Crystal	Symmetry	Functional	Theoretical onset above band gap [eV]	Onset of direct absorption at 10 per μm [eV]	Direct absorption at 589 nm [per μm]	Efficiency of an ideal solar cell 0.5 μm thick by direct absorption [%]
GeSb	C2/m	r2SCAN+rVV10 shifted to the HSE06 gap	0.23	1.35	47	9.2